Computed values

formula	space group	functional	result
MgCo4(P2O7)4	P1	r²SCAN+U	elastic constant C44 44.7 GPa; elastic constant C55 34.1 GPa; elastic constant C66 27.5 GPa; elastic constant C14 -0.6 GPa; elastic constant C15 -6.7 GPa; elastic constant C16 13.3 GPa
Ba2SbSe3	Immm	r²SCAN+rVV10	DOS(E_F) 0.17 per eV per atom